{"compound": "Fr4ZnBi2", "space_group": "C2221", "method": "r²SCAN+rVV10", "zinc electric field gradient (V_zz) [×10²¹ V/m²]": -13.5, "electric field gradient asymmetry η at the zinc nucleus": 0.00, "Zn NQCC (absolute value) [MHz]": 39.8, "highest zero-field quadrupole resonance frequency of the Zn nuclei [MHz]": 12.0, "bismuth electric field gradient (V_zz) [×10²¹ V/m²]": 26.5, "electric field gradient asymmetry η at the bismuth nucleus": 0.45}
{"compound": "Sc4CoRu3C8 (scandium cobalt ruthenium carbide)", "space_group": "I-42m, No. 121", "method": "hybrid DFT (HSE06)", "DOS near E_F (about ±0.4 eV) [states/eV per atom]": 0.331}